Calculated properties

compound; space group; theory; silver electric field gradient (V_zz) [×10²¹ V/m²]; EFG asymmetry parameter η at the Ag site; barium electric field gradient (V_zz) [×10²¹ V/m²]; EFG asymmetry parameter η at the Ba site; Ba quadrupolar coupling constant C_Q (absolute value) [MHz]; highest Ba NQR frequency [MHz]
AgBa2O2F2; I4/mmm; r²SCAN; 11.3; 0.00; -5.07; 0.00; 29.0; 14.5